DFT results

compound & space group & theory & remark & result \\
\hline
indium tantalum oxide InTaO & P2_1/m, No. 11 & r2SCAN & - & net magnetic moment 0.00 μB per formula unit \\
NaLi3WO5 & P-1 & r2SCAN & - & net magnetic moment 0.00 μB per formula unit \\
La3Te4Br & Pnma, No. 62 & r2SCAN & - & total magnetic moment per formula unit 0.00 μB \\
Y-Sc-Zn compound YScZn & P4/nmm, No. 129 & r2SCAN+rVV10 & - & net magnetic moment 0.44 μB per formula unit \\
yttrium magnesium gold oxide YMgAuO3 & R3m, No. 160 & r2SCAN & - & magnetic moment per formula unit 0.00 μB \\
magnesium zinc oxide MgZn4O5 & P2_1, No. 4 & r2SCAN & - & net magnetic moment 0.00 μB/formula unit \\
calcium manganese nitride Ca2MnN3 & P-1, No. 2 & HSE06 & other calculations of this phase find no net moment & total magnetic moment per formula unit 1.00 μB \\
TaMo3Se6Te2 & P3m1, No. 156 & rev-vdW-DF2 & - & total magnetic moment 0.37 μB per formula unit \\
francium rubidium copper fluoride Fr2RbCuF6 & Fm-3m, No. 225 & r2SCAN & - & net moment 0.00 μB/formula unit \\
rubidium copper fluoride Rb3CuF5 & P4/mbm, No. 127 & r2SCAN+U & - & net moment 1.00 μB/formula unit \\
strontium yttrium cobalt oxide Sr2YCoO5 & Pnma, No. 62 & r2SCAN+U & - & total magnetic moment per formula unit 0.00 μB \\
gupeiite (Fe3Si) & - & vdW-DF-cx & - & magnetic moment 4.91 μB per formula unit \\